Q: What does r²SCAN give for K$_{3}$HTe (space group Pm$\bar{3}$m, No. 221)?
A: The total magnetic moment is 0.00 μB per formula unit.

Task: estimate the r2SCAN+U+rVV10 result for Cs$_{2}$Cr$_{2}$Br$_{5}$Cl (space group Cmmm, No. 65).
Answer: total magnetic moment per formula unit 8.0 μB